CdGaAlSe₃Te in P1 by HSE06 hybrid DFT => unit-cell volume (Z = 1) 195.0 Å³
C₂₄H₂₂Cl₆N₆O₄Zn in C2 by r2SCAN+rVV10 => unit-cell volume 1409 Å³, number of atoms in the cell 126, volume per atom 11.18 Å³
LaCuIn₃ in I4mm by WC => unit-cell volume (Z = 2) 234.7 Å³
K₂PmPuTe₄ in P2/m by r2SCAN+rVV10 => unit-cell volume (8 atoms) 292.1 Å³
Rb₃AlO₃ in P2₁/c by r2SCAN meta-GGA => unit-cell volume 565.3 Å³, number of formula units Z 4
CoNi5Ge3 in P63/mcm by r2SCAN meta-GGA => unit-cell volume (18 atoms) 207.7 Å³
γ′-TaCo₃ by GGA-PBEsol => unit-cell volume (Z = 1) 46.18 Å³
β-strontium hafnium sulfide by PET-OMat-S+D3(BJ) (machine-learned potential) => unit-cell volume (20 atoms) 454.8 Å³
Pb₅STe₄ in C2/m by r2SCAN meta-GGA => unit-cell volume 661.5 Å³, number of formula units Z 2
Sb₂Te₂Se in Cm by PET-OMat-S+D3(BJ) (machine-learned potential) => unit-cell volume 600.8 Å³, number of atoms in the cell 20
cubic germanium(II) telluride by r2SCAN+D4 => unit-cell volume (Z = 4) 210.6 Å³, volume per atom 26.32 Å³
CaYPt₂ in Fm3̄m by r2SCAN meta-GGA => unit-cell volume (16 atoms) 332.8 Å³